First-principles data

Task: estimate the r2SCAN result for rhombohedral Sr2MgPoO6 [R3].
Answer: unit cell volume (hexagonal axes) 442.5 Å³, number of formula units Z 3 and volume per atom 14.75 Å³

Task: estimate the r²SCAN+D4 result for cubic ZrIr [Pm-3m].
Answer: unit cell volume (2 atoms) 35.46 Å³

Task: estimate the PBE result for orthorhombic SnGeO4 [Cmmm].
Answer: unit cell volume 133.3 Å³, number of formula units Z 2 and volume per atom 11.11 Å³

Task: estimate the r²SCAN+SOC result for Ta5VN6 [P-6].
Answer: unit cell volume 132.3 Å³, number of atoms in the cell 12 and volume per atom 11.02 Å³

Q: What does PET-MAD-S 1.6 (machine-learned potential) give for tetragonal InAlSb2 [P-4m2]?
A: The unit cell volume is 128.5 Å³ and the number of formula units Z is 1.

Task: estimate the PBE result for trigonal WMoIr3Al7 [P312].
Answer: unit cell volume (Z = 1) 179.4 Å³

Q: What does r2SCAN give for NaZnBi6 [R-3]?
A: The unit cell volume (hexagonal axes, 48 atoms) is 1666 Å³ and the volume per atom is 34.70 Å³.

Task: estimate the PET-MAD-S 1.6 (machine-learned potential) result for orthorhombic TiNbB2 [Pmn2_1].
Answer: unit cell volume (8 atoms) 88.43 Å³ and volume per atom 11.05 Å³

Task: estimate the r2SCAN result for tetragonal Pt2AgH2 [I4/mmm].
Answer: unit cell volume 109.7 Å³ and number of atoms in the cell 10

Q: What does PBE give for rhombohedral CoCdO3 [R-3]?
A: The unit cell volume (hexagonal axes, 30 atoms) is 338.9 Å³ and the volume per atom is 11.30 Å³.

Task: estimate the PBEsol result for tetragonal ordered InP0.5As0.5 [P-4m2].
Answer: unit cell volume 107.1 Å³ and number of atoms in the cell 4

Q: What does optB86b-vdW give for rhombohedral GeBi2Te4 [R-3m]?
A: The unit cell volume (hexagonal axes, Z = 3) is 681.4 Å³ and the volume per atom is 32.45 Å³.

Q: What does PET-OMat-S (machine-learned potential) give for tetragonal NaAg4I5 [I4/mmm]?
A: The unit cell volume (20 atoms) is 600.2 Å³ and the volume per atom is 30.01 Å³.

Task: estimate the WC result for cubic K3ScF6.
Answer: unit cell volume 717.5 Å³ and number of atoms in the cell 40

Q: What does r²SCAN+rVV10 give for monoclinic RbNaMoS4 [P2_1/m]?
A: The unit cell volume (Z = 2) is 380.7 Å³ and the volume per atom is 27.19 Å³.

Task: estimate the HSE06 result for Ba6Ca2ZnSe3O18 [P-3m1].
Answer: unit cell volume 400.2 Å³, number of atoms in the cell 30 and volume per atom 13.34 Å³

Task: estimate the r²SCANh result for MgTiO2F2 [Pc].
Answer: unit cell volume 128.4 Å³, number of formula units Z 2 and volume per atom 10.70 Å³

Task: estimate the HSE06+D3 result for goslarite (ZnSO4·7H2O).
Answer: unit cell volume 939.6 Å³ and number of atoms in the cell 108

Task: estimate the r2SCAN result for B2 IrAl.
Answer: unit cell volume (2 atoms) 26.84 Å³

Q: What does r²SCAN+U+rVV10 give for Mg2VBr6 [C2/m]?
A: The unit cell volume (Z = 2) is 472.9 Å³.

Task: estimate the HSE06+D3 result for orthorhombic aluminium oxychloride [Pmmn].
Answer: unit cell volume 86.76 Å³ and number of formula units Z 2

Q: What does PET-MAD-S 1.6 (machine-learned potential) give for cubic LiCaF3 [Pm-3m]?
A: The unit cell volume is 50.51 Å³, the number of formula units Z is 1 and the volume per atom is 10.10 Å³.

Q: What does PBEsol give for orthorhombic Ga4B3P7 [Imm2]?
A: The unit cell volume is 447.7 Å³ and the number of formula units Z is 2.

Task: estimate the PBE result for Mg4CdZnO6 [P-3m1].
Answer: unit cell volume 127.2 Å³ and number of atoms in the cell 12

Task: estimate the PET-OMat-S+D3(BJ) (machine-learned potential) result for W4Se7S [Cm].
Answer: unit cell volume 472.7 Å³, number of formula units Z 2 and volume per atom 19.70 Å³

Task: estimate the PET-OMAD-S (machine-learned potential) result for Rb3KI4 [Pm-3m].
Answer: unit cell volume 378.1 Å³ and number of atoms in the cell 8

Q: What does r²SCAN+rVV10 give for monoclinic InAlN2 [Cm]?
A: The unit cell volume is 303.6 Å³ and the number of formula units Z is 6.

Q: What does r²SCAN+D4 give for rhombohedral GeAsTe [R-3m]?
A: The unit cell volume (hexagonal axes, Z = 6) is 465.8 Å³ and the volume per atom is 25.88 Å³.

Task: estimate the PET-MAD-S 1.6 (machine-learned potential) result for tetragonal Ti3W2Al11 [P4mm].
Answer: unit cell volume 245.2 Å³, number of atoms in the cell 16 and volume per atom 15.33 Å³

Task: estimate the r²SCAN+U result for CuVF8 [C2/m].
Answer: unit cell volume 565.2 Å³ and number of formula units Z 4

Q: What does r2SCAN give for Ni2V2O7 [P21/c]?
A: The unit cell volume is 491.5 Å³ and the number of atoms in the cell is 44.

Task: estimate the HSE06 result for monoclinic LaSc3As4Se4 [Pm].
Answer: unit cell volume (Z = 1) 252.7 Å³ and volume per atom 21.05 Å³